DFT results

Ga2O3 in Pbcn by DFT-r2SCAN -> r2SCAN-calculated ε_inf 4.21; vs observed: Ga2O3 (C2/m): electronic permittivity = 3.7 (from n squared)
zirconium molybdate (ZrMo2O8) in P-3m1 by DFT-r2SCAN -> r2SCAN-calculated ε_inf 3.62
HgCd2Te2Se in Cmc2_1 by DFT-r2SCAN -> r2SCAN-calculated ε_inf 8.49
LiCaBi in Pnma by DFT-r2SCAN -> r2SCAN-calculated ε_inf 10.51
cryolite-type sodium hexafluoroindate by DFT-r2SCAN -> r2SCAN-calculated ε_inf 1.97
BaZrCl6 in R-3 by DFT-r2SCAN -> r2SCAN-calculated ε_inf 3.14
Mg3Si4O10(O2) in Cc by DFT-r2SCAN -> r2SCAN-calculated ε_inf 2.43